Computed values

| Crystal | Symmetry | Method | Result |
|---|---|---|---|
| B2 RuHf | Pm-3m, cubic | DFT-LDA | volume of the unit cell 32.17 Å³; number of formula units Z 1 |
| triclinic FeCaF6 | P-1, triclinic | r²SCAN+U | volume of the unit cell (8 atoms) 110.4 Å³; volume per atom 13.80 Å³ |
| orthorhombic Ga2InAg3Pd3Pt3 | Cmm2, orthorhombic | HSE | volume of the unit cell 381.7 Å³; number of formula units Z 2 |
| orthorhombic Sn2GeS3 | Pnma, orthorhombic | HSEsol | volume of the unit cell (24 atoms) 539.8 Å³ |